DFT results

[PBE+D3(BJ)] HgO (P3221), +0.75% biaxial strain in the (0001) plane: energy relative to the unstrained structure = 0.255 meV/atom, mean in-plane stress (negative in compression) = 0.398 GPa
[PET-MAD-S 1.6 (machine-learned potential)] YB6 (yttrium hexaboride) (Pm-3m), ε_biax = +1.5% in the (001) plane: energy relative to the unstrained structure = 6.013 meV/atom, mean in-plane stress (negative in compression) = 6.504 GPa
[GGA-PBEsol] Y2InGaO6 (R3), +1.5% shear strain between [1-100] and [0001]: energy relative to the unstrained structure = 0.608 meV/atom, stress in shear = 0.926 GPa
[PET-MAD-S 1.6 (machine-learned potential)] RbN3 (P4/mmm), +3% biaxial strain in the (100) plane, other dimensions held: energy relative to the unstrained structure = 6.444 meV/atom, mean in-plane stress (negative in compression) = 1.609 GPa
[CHGNet 0.3.0 (machine-learned potential)] Pb2HfRuO6 (I4/m), ε_biax = -2.4% in the (110) plane: energy relative to the unstrained structure = 12.27 meV/atom, mean in-plane stress (negative in compression) = -6.759 GPa
[GFN1-xTB (tight binding)] zinc-blende aluminium phosphide, ε_biax = -2% in the (001) plane: energy relative to the unstrained structure = 5.696 meV/atom, mean in-plane stress (negative in compression) = -2.196 GPa
[r²SCAN] w-boron nitride, ε_biax = -3.6% in the (10-10) plane: energy relative to the unstrained structure = 55.98 meV/atom, mean in-plane stress (negative in compression) = -44.39 GPa
[GGA-PBEsol] CdHgZnTe3 (Imm2), ε_biax = -1.5% in the (001) plane: energy relative to the unstrained structure = 2.293 meV/atom, mean in-plane stress (negative in compression) = -0.742 GPa
[PET-OMat-S (machine-learned potential)] t-zirconium oxide, +3% [110] uniaxial strain, lateral dimensions fixed: energy relative to the unstrained structure = 13.16 meV/atom, uniaxial stress σ (positive in tension) = 11.89 GPa
[SevenNet-l3i5 (machine-learned potential)] RuO2 (P42/mnm), +0.5% uniaxial strain along [001]: energy relative to the unstrained structure = 0.235 meV/atom, uniaxial stress σ (positive in tension) = 1.354 GPa
[LDA] cubic lithium antimonide, +0.5% [111] uniaxial strain: energy relative to the unstrained structure = 0.093 meV/atom, uniaxial stress σ (positive in tension) = 0.540 GPa
[MEAM (force field)] bcc molybdenum, [110], [001] shear strain component = +3%: energy relative to the unstrained structure = 5.042 meV/atom, stress in shear = 3.458 GPa
[Stillinger-Weber (force field)] ordered CdS0.75Se0.25 (Amm2), +1.5% [010] uniaxial strain: energy relative to the unstrained structure = 1.651 meV/atom, uniaxial stress σ (positive in tension) = 1.403 GPa
[MEAM (force field)] gamma-titanium aluminide (P4/mmm), -1% [110] uniaxial strain: energy relative to the unstrained structure = 0.554 meV/atom, uniaxial stress σ (positive in tension) = -1.094 GPa
[PET-OMat-S (machine-learned potential)] RuNbO4 (Cmmm), ε_biax = +0.8% in the (100) plane: energy relative to the unstrained structure = 2.327 meV/atom, mean in-plane stress (negative in compression) = 4.027 GPa
[PBEsol+D3(BJ)] LiF (Fm-3m), +0.5% biaxial strain in the (111) plane: energy relative to the unstrained structure = -0.058 meV/atom, mean in-plane stress (negative in compression) = 0.910 GPa
[SevenNet-l3i5+D3(BJ) (machine-learned potential)] HfSiC2 (P3m1), ε_biax = +1.6% in the (0001) plane: energy relative to the unstrained structure = 2.682 meV/atom, mean in-plane stress (negative in compression) = 1.802 GPa
[PET-OMat-S (machine-learned potential)] Ni3PSn2Cl (R3m), +1% [11-20] uniaxial strain: energy relative to the unstrained structure = 0.354 meV/atom, uniaxial stress σ (positive in tension) = 0.664 GPa
[GFN1-xTB (tight binding)] 2H-silicon carbide (P6_3mc), ε_biax = -1% in the (10-10) plane: energy relative to the unstrained structure = 3.320 meV/atom, mean in-plane stress (negative in compression) = -4.746 GPa
[CHGNet 0.3.0 (machine-learned potential)] Ca3WO6 (tricalcium tungstate) (R-3), ε_biax = +1% in the (0001) plane: energy relative to the unstrained structure = 1.105 meV/atom, mean in-plane stress (negative in compression) = 1.231 GPa
[PBE+D3] Al2O3 (aluminium oxide) (R3m), +2.4% [0001] uniaxial strain, lateral dimensions fixed (remark: doubtful): energy relative to the unstrained structure = 6.198 meV/atom, uniaxial stress σ (positive in tension) = 8.777 GPa
[AM05] fluorite CdF2 (Fm-3m), +0.8% biaxial strain in the (001) plane: energy relative to the unstrained structure = 1.226 meV/atom, mean in-plane stress (negative in compression) = 1.772 GPa
[RPBE] cubic barium fluoride (Fm-3m), ε_biax = -1% in the (111) plane: energy relative to the unstrained structure = 1.072 meV/atom, mean in-plane stress (negative in compression) = -0.837 GPa
[GGA-PBE] Ge3Si (P-4m2), +1.5% uniaxial strain along [001]: energy relative to the unstrained structure = 1.593 meV/atom, uniaxial stress σ (positive in tension) = 1.468 GPa
[r²SCAN] B2NP (P-4m2), +1% uniaxial strain along [001], other dimensions held: energy relative to the unstrained structure = 1.296 meV/atom, uniaxial stress σ (positive in tension) = 5.169 GPa
[PET-OMAD-S (machine-learned potential)] Ti3AlC (Pm-3m), -2.25% biaxial strain in the (001) plane, other dimensions held: energy relative to the unstrained structure = 17.96 meV/atom, mean in-plane stress (negative in compression) = -9.448 GPa
[PBE+SOC] Ag (Fm-3m), +4.5% shear strain between [001] and [110] (remark: doubtful): energy relative to the unstrained structure = 3.189 meV/atom
[SevenNet-l3i5 (machine-learned potential)] Ba2N (dibarium nitride) (R-3m), ε_biax = +3% in the (0001) plane: energy relative to the unstrained structure = 11.25 meV/atom, mean in-plane stress (negative in compression) = 1.586 GPa
[Stillinger-Weber (force field)] zinc-blende cadmium telluride (F-43m), ε_biax = +1.2% in the (001) plane: energy relative to the unstrained structure = 1.414 meV/atom, mean in-plane stress (negative in compression) = 0.542 GPa
[GGA-PBEsol] O3-NaRhO2 (R-3m), (11-20) biaxial strain, ε∥ = +3%, ε⊥ = 0: energy relative to the unstrained structure = 16.05 meV/atom, mean in-plane stress (negative in compression) = 7.737 GPa
[PET-OMat-S+D3(BJ) (machine-learned potential)] ZnO (zinc(II) oxide) (F-43m), ε_biax = +1.2% in the (001) plane: energy relative to the unstrained structure = 1.124 meV/atom, mean in-plane stress (negative in compression) = 1.201 GPa
[rev-vdW-DF2] GaAlO3 (R3m), ε_biax = +0.5% in the (0001) plane: energy relative to the unstrained structure = 0.358 meV/atom, mean in-plane stress (negative in compression) = 0.775 GPa